Q: What does PBEsol give for the (101) surface of Zr2Co2Au (space group P4/mbm) (10.3 Å slab)?
A: The density of states within about 0.2 eV of the Fermi level is 0.841 states/eV per atom.

Q: What does AM05 give for BaAgCuZn (space group R3m)?
A: The density of states within about 0.2 eV of the Fermi level is 0.520 states/eV per atom.

Q: What does r2SCAN give for NiFe3O6 (space group Cmmm) (-3% uniaxial strain along [001])?
A: The density of states within about 0.2 eV of the Fermi level is 0.199 states/eV per atom, the spin polarisation near the Fermi level is -42.92 %, the largest spin moment on one atom is 3.872 μB, the energy relative to the unstrained cell is 8.062 meV/atom and the uniaxial stress, positive in tension is -8.274 GPa.

Q: What does HSE06 give for MoNi7 (space group P-6m2)?
A: The density of states within about 0.2 eV of the Fermi level is 0.545 states/eV per atom, the shear modulus (Hill average) is 82.28 GPa, the Young's modulus (Hill average) is 220.8 GPa, the elastic constant C11 is 362.8 GPa, the elastic constant C12 is 184.2 GPa and the elastic constant C13 is 147.8 GPa.

Q: What does HSE06 give for Cu2InGa (space group P4/mmm) (at the lattice parameters of Ir2InGa)?
A: The density of states within about 0.2 eV of the Fermi level is 0.255 states/eV per atom and the mean Fermi velocity is 11.71 10⁵ m/s.

Task: estimate the GAM result for Hg2Zn2STe3 (space group Pmmm) (at the lattice parameters of Hg2Sn2STe3).
Answer: density of states within about 0.2 eV of the Fermi level 0.499 states/eV per atom

Task: estimate the vdW-DF-C09 result for ZrIr2 (space group Cmmm).
Answer: density of states within about 0.2 eV of the Fermi level 0.612 states/eV per atom

Q: What does r2SCAN give for the (11-20) surface of SrIr2CuGa4 (space group R-3m) (8.5 Å film) (remark: doubtful)?
A: The density of states within about 0.2 eV of the Fermi level is 0.358 states/eV per atom.